DFT results

Crystal; Symmetry; Theory; Result
TaZn₂Si; P4/mmm, No. 123; AM05; "unit cell volume (4 atoms) 57.13 Å³; volume per atom 14.28 Å³"
Na3Os5Pb2; P-3m1; r²SCAN; unit cell volume (80 atoms) 1770 Å³
CuZn5O6; P3m1; GGA-PBE; conventional cell volume (12 atoms) 146.8 Å³
Be31InPTe31; P1; r²SCAN; cell volume (64 atoms) 1459 Å³
AuPdIn; C2/m, No. 12; MACE-MPA-0 (machine-learned potential); "cell volume V 217.1 Å³; number of atoms in the cell 12"
NaO₃; Imm2, No. 44; r²SCAN; "cell volume 104.3 Å³; number of atoms in the cell 8; volume per atom 13.04 Å³"
CaLa₂ZrO₆; R-3, No. 148; MACE-MPA-0 (machine-learned potential); "cell volume (hexagonal axes) 463.4 Å³; number of atoms in the cell 30"
ordered Ge₀.₄Si₀.₆; Imm2, No. 44; DFT-LDA; "cell volume 407.7 Å³; number of atoms in the cell 20; volume per atom 20.38 Å³"
CaZrO₃; R-3, No. 148; HSE; unit-cell volume (hexagonal axes, 30 atoms) 409.2 Å³
Yb₄S₃O; Pm-3m, No. 221; MACE-MPA-0 (machine-learned potential); conventional cell volume (8 atoms) 163.2 Å³
ScCoNi₃As₄; P2₁/c, No. 14; r2SCAN+rVV10; "conventional cell volume 527.8 Å³; number of atoms in the cell 36; volume per atom 14.66 Å³"
RhAgCu4; F-43m; optB86b-vdW; cell volume (Z = 4) 311.0 Å³